According to r²SCAN+U, triclinic Ni7P6O24 in #2 has a volume of the unit cell (37 atoms) of 393.7 Å³ and a volume per atom of 10.64 Å³.
According to MACE-MPA-0 (machine-learned potential), ZrScAg3Hg3 in Pm has a unit cell volume of 163.4 Å³ and a number of formula units Z of 1.
At the SG4 level, tetragonal Pt7LuCa2P3 in #119 shows a volume of the unit cell (26 atoms) of 441.5 Å³.
According to PBEsol, tetragonal NbZrHf2N4 in #119 has a unit cell volume (Z = 2) of 180.5 Å³.
According to PBEsol, tetragonal Ga2TlAg3Se6 in #82 has a volume of the unit cell of 1230 Å³ and a number of formula units Z of 4.
According to PBEsol, orthorhombic Na2CsAs in #59 has a volume of the conventional unit cell of 264.4 Å³ and a number of formula units Z of 2.
At the LDA level, tetragonal Zn2Sr3Ca in #99 shows a unit-cell volume of 190.2 Å³ and a number of formula units Z of 1.
According to r2SCAN, monoclinic Ti2Te3 in #12 has a volume of the unit cell (Z = 4) of 513.6 Å³.
At the PET-OMat-S+D3(BJ) (machine-learned potential) level, monoclinic SrBa3AsSe2I in #6 shows a volume of the conventional unit cell (8 atoms) of 293.0 Å³.
According to r2SCAN, L12 Ir3Ta in #221 has a unit cell volume (4 atoms) of 59.54 Å³.
According to r²SCAN+rVV10, rhombohedral As2TeSe2 in #160 has a unit cell volume (hexagonal axes, 15 atoms) of 371.1 Å³ and a volume per atom of 24.74 Å³.
At the LDA level, tetragonal TaK3Se4 in #121 shows a unit cell volume of 607.6 Å³ and a number of formula units Z of 2.
At the r²SCAN+rVV10 level, monoclinic Al3GaSeTe5 in #6 shows a cell volume V of 290.8 Å³, a number of formula units Z of 1 and a volume per atom of 29.08 Å³.
At the r2SCAN level, Hg2CdSe3 in Cc shows a volume of the conventional unit cell of 702.5 Å³, a number of atoms in the cell of 24 and a volume per atom of 29.27 Å³.
At the r²SCAN+D4 level, triclinic C2NS2Cl3 in #2 shows a unit cell volume of 330.4 Å³ and a number of atoms in the cell of 16.
According to r2SCAN, Sc8GaAl2 in Immm has a unit-cell volume (Z = 2) of 482.2 Å³.
At the PET-OMat-S+D3(BJ) (machine-learned potential) level, monoclinic HgCd2Mg2SeTe4 in #5 shows a unit cell volume of 651.7 Å³ and a number of formula units Z of 2.
At the r2SCAN level, trigonal GaBN2 in #156 shows a unit cell volume (Z = 1) of 34.54 Å³.
According to r2SCAN, tetragonal AgKO in #139 has a unit cell volume of 527.0 Å³ and a number of formula units Z of 8.
According to r2SCAN, RbLiSc2O4 in R-3m has a unit-cell volume (hexagonal axes) of 295.7 Å³, a number of atoms in the cell of 24 and a volume per atom of 12.32 Å³.
At the r2SCAN level, monoclinic Re2Sc5O12 in #12 shows a unit-cell volume (38 atoms) of 430.9 Å³.
According to HSE06, monoclinic Cs2I5Br in #6 has a cell volume of 478.1 Å³ and a number of formula units Z of 1.
According to r2SCAN, LiIr in P-6m2 has a unit cell volume of 26.50 Å³ and a number of formula units Z of 1.
At the PET-OMAD-S+D3(BJ) (machine-learned potential) level, monoclinic NbTaSr2F14 in #6 shows a volume of the unit cell of 230.4 Å³ and a number of formula units Z of 1.
According to PET-OMat-S (machine-learned potential), RbBiS2 in R-3m has a cell volume V (hexagonal axes, 12 atoms) of 352.8 Å³ and a volume per atom of 29.40 Å³.
At the LDA level, trigonal GaAl4ScN6 in #156 shows a conventional cell volume of 131.8 Å³ and a number of atoms in the cell of 12.
At the SevenNet-l3i5 (machine-learned potential) level, Au8PbGe3 in P-4m2 shows a unit cell volume (12 atoms) of 254.1 Å³.
At the PBEsol level, tetragonal TlFe2Se2 in #139 shows a unit cell volume (Z = 2) of 195.3 Å³.
At the r2SCAN level, AlMnCu2 Heusler alloy in #225 shows a unit cell volume of 206.1 Å³ and a number of atoms in the cell of 16.
At the HSE06+D3 level, monoclinic Bi4As2S3 in #12 shows a cell volume (Z = 4) of 912.2 Å³.
At the r2SCAN level, rhombohedral Fe3Nb2Ge in #166 shows a cell volume (hexagonal axes) of 250.4 Å³ and a number of atoms in the cell of 18.
At the r2SCAN level, Ti5Zn2 in C2/m shows a conventional cell volume of 228.3 Å³ and a number of formula units Z of 2.